Q: What does r2SCAN+D3(BJ) give for cubic Sr2NH in Fd-3m?
A: The average electron effective mass is 0.72 m₀.

Task: estimate the HSE result for Yb on the Y site in amorphous YO (atomic ratio Y:O = 40:60) (remark: this method missed its lab check; a learned potential made the glass; only 3 of 6 sites gave a value).
Answer: standard deviation over sites of the vertical charge transition level above the VBM, charge +1 to 0 0.20 eV

Q: What does MS1 give for Cr8Al3B in P422 (on the lattice of W8Al3B)?
A: The DOS within ~0.4 eV of EF is 0.705 states/eV per atom.

Task: estimate the r²SCAN result for tetragonal Y2Ni3PdP4 in P-4m2.
Answer: average Bader volume of Y 14.2 Å^3, average Bader volume of Ni 12.0 Å^3, average Bader volume of Pd 16.6 Å^3 and average Bader volume of P 16.8 Å^3

Q: What does r²SCAN give for monoclinic OsSbTe in P2_1/c?
A: The elastic stiffness constant C11 is 243 GPa, the elastic stiffness constant C12 is 71.0 GPa, the elastic stiffness constant C13 is 67.1 GPa, the elastic stiffness constant C22 is 302 GPa, the elastic stiffness constant C23 is 59.5 GPa and the elastic stiffness constant C33 is 254 GPa.

Q: What does r²SCAN give for ZnPdPt2O6 in Cmmm?
A: The 2p orbital population per O atom (occupied states) is 4.9 and the barycentre of the filled part of the O 2p band referenced to the valence band edge Ev is -4.84 eV.

Task: estimate the r2SCAN+rVV10 result for Cs2Ga2As2O in C2/m.
Answer: average phonon frequency of the Cs atoms 67 cm⁻¹, average phonon frequency of the Ga atoms 182 cm⁻¹, average phonon frequency of the As atoms 156 cm⁻¹ and average phonon frequency of the O atoms 321 cm⁻¹

Q: What does r2SCAN+rVV10 give for C7H6FNO in P21/c?
A: The ratio of bulk modulus to shear modulus is 2.30, the longitudinal speed of sound is 3.64 km/s, the shear wave velocity is 1.91 km/s, the mean sound speed is 2.14 km/s, the Debye temperature (ΘD) is 299 K and the κph,min is 0.92 W/(m K).

Task: estimate the rev-vdW-DF2 result for hexagonal La5Ge3 in P6_3/mcm.
Answer: net magnetic moment μ 0.0 μ_B/atom

Task: estimate the r²SCAN result for tetragonal NbCo2Ru in P4/mmm.
Answer: color coordinate L* 83, CIELAB a* (+ red, − green) 0.00, b* value 1 and chroma C* 1

Task: estimate the r²SCAN result for orthorhombic Pd6Cu5Ge in Cmmm.
Answer: N(EF) 0.19 per eV per atom

Task: estimate the r²SCAN result for the (110) tetragonal Fe3Ge surface in I4/mmm.
Answer: work function 4.0 eV

Q: What does r²SCAN give for SrPb(OH)2Br2 in Cm?
A: The electron effective mass along a is 0.38 m₀, the electron effective mass along the b axis is 0.51 m₀ and the me* (⊥ ab) is 20 m₀.

Task: estimate the r²SCAN result for monoclinic MgAg2Zn2Ga2 in C2/m.
Answer: interband imaginary permittivity ε″ at 0.5 eV 99, interband imaginary permittivity ε″ at 0.75 eV 81, interband imaginary permittivity ε″ at 1 eV 58, interband imaginary permittivity ε″ at 1.25 eV 34, interband imaginary permittivity ε″ at 1.5 eV 29 and interband imaginary permittivity ε″ at 2 eV 17

Task: estimate the r2SCAN+rVV10 shifted to the HSE06 gap result for triclinic C8H16N2O8S2 in P-1.
Answer: long-wavelength index of refraction 1.67, high-frequency dielectric constant ε∞ 2.78, n at 589 nm 1.69, Δn (long-wavelength limit) 0.059, Δn at 589 nm 0.060 and Abbe number (νd) 51

Q: What does r²SCAN give for rhombohedral Ca6In5N in R-3c?
A: The dNN(Ca–N) is 2.48 Å and the nearest-neighbour spacing d(In–In) is 3.02 Å.

Task: estimate the r2SCAN+rVV10 result for rhombohedral Ta2BSe2 in R-3m.
Answer: N(EF) with SOC 0.30 per eV per atom

Q: What does r²SCAN give for Zr6Ga2C in P21/c?
A: The heat of formation is -0.5 eV per atom.

Task: estimate the r²SCAN result for CrNi3P4 in Pm.
Answer: heat of formation -0.4 eV per atom

Task: estimate the r2SCAN+rVV10 result for FeBO3(0001) (R-3c) covered by Zr(0001) (P6_3/mmc) (remark: this method failed a lab check: work of separation).
Answer: ideal work of separation 2.87 J m⁻²

Task: estimate the r2SCAN+rVV10 result for Ba3Ni2Sb4 in C2/m.
Answer: incompressibility 35 GPa

Q: What does r²SCAN give for cubic MgPtCuAl in F-43m?
A: The interband imaginary permittivity ε″ at 0.5 eV is 40, the interband imaginary permittivity ε″ at 0.75 eV is 33, the interband imaginary permittivity ε″ at 1 eV is 18, the interband imaginary permittivity ε″ at 1.25 eV is 7.0, the interband imaginary permittivity ε″ at 1.5 eV is 4.1 and the interband imaginary permittivity ε″ at 2 eV is 4.2.

Task: estimate the r²SCAN result for InGaO3 in R-3.
Answer: highest LO frequency of the IR-active modes 646 cm⁻¹

Q: What does r²SCAN give for orthorhombic Y3ScS6 in Pnnm?
A: The electron effective mass for density of states calculations is 0.48 m₀, the conduction band effective density of states Nc at room temperature is 8.3e+18 cm⁻³, the energy offset of the second conduction band from the first is 0.24 eV, the hole mass is 0.67 m₀, the hole density-of-states effective mass is 0.75 m₀ and the 300 K effective density of valence-band states NV is 1.6e+19 cm⁻³.